DFT results

monoclinic Na₂LaScSeS₃ in Pm, +2% biaxial strain in the (010) plane, other dimensions held | r2SCAN meta-GGA (remark: without LO-TO splitting) | highest zone-center phonon frequency 271 cm-1
trigonal BaInGaF₆ in P3m1 | r2SCAN meta-GGA (remark: without LO-TO splitting) | highest zone-center phonon frequency 522 cm-1